- Co2Ag3Cu (P2/m): MACE-MPA-0 (machine-learned potential) unit cell volume 89.78 Å³, number of atoms in the cell 6, volume per atom 14.96 Å³
- InAlN2 (P3m1): SevenNet-l3i5+D3(BJ) (machine-learned potential) unit cell volume 52.04 Å³, number of atoms in the cell 4
- Zn3InAlS6 (R3): HSE06 hybrid DFT unit cell volume (hexagonal axes) 720.3 Å³, number of atoms in the cell 33
- Rb5NaSOTe (P4mm): DFT (PBEsol) unit cell volume 368.6 Å³, number of formula units Z 1, volume per atom 40.95 Å³
- Th2Ta2O9 (C222_1): r2SCAN meta-GGA unit cell volume (104 atoms) 1342 Å³
- BiIn2SbTe6 (Pm): rVV10 unit cell volume (10 atoms) 338.8 Å³
- HoFe6Ge6 (Cmcm): r2SCAN meta-GGA unit cell volume (Z = 4) 737.9 Å³, volume per atom 14.19 Å³
- CuMnTe2 (I-42d): r2SCAN meta-GGA unit cell volume (16 atoms) 444.2 Å³